Simulation summary

Compound  Space group  Theory  Remark  Total magnetic moment [μB per formula unit]
CsMo3S3  P6_3/m  r2SCAN  -  0.00
Nb3Ru3Sb2As  P3m1  r2SCAN  -  0.00
ErLiS2  P6_3mc  r2SCAN  4f moments left out  0.00
Co4MnSi3  P4/mmm  r2SCAN  -  7.00
Al4Fe3  C2/m  r2SCAN  other calculations of this phase find no net moment  5.91
AgCd2GaTe4  I-42m  r2SCAN+rVV10  -  0.00
F7Li2MnNi  Imma  r2SCAN  another spin order may be lower  6.00
Ac2NiO4  I4/mmm  r2SCAN+U  -  0.00
2H-BaMnO3  P6_3/mmc  WC  not the ground state  2.99
C2N2Zn  P-43m  r2SCAN  -  0.00
Sc2Zr2GeSi2Se  Cmcm  r2SCAN  -  0.00
BaBi2Ta2O9  I4/mmm  r2SCAN  -  0.00
Mo2O5  C2/m  r2SCAN+U  -  0.00
AgCoCuPt  Pmm2  PBEsol+SOC  another spin order may be lower  1.86
BrF2Nd  R-3m  r2SCAN+rVV10  4f moments left out  0.00
MnCoB  Pnma  PBEsol  not the ground state  1.12
BeSe2Ta2  P-3m1  optB86b-vdW  -  0.00
AsK2O5V  Pmc2_1  r2SCAN  -  0.00
MnHgCoF6  P42nm  r2SCAN  another spin order may be lower  8.00
CrAs  Pnma  MS2  in its own antiferromagnetic order  0.00
Ba4La6O25Si6  Pm  r2SCAN  -  0.00
AuCo2Sn  P-6m2  PBE  another spin order may be lower  2.43
TaNbB2  Pmc21  PBE  -  0.00
shandite-type In2Ni3Se2  -  PBEsol  -  0.00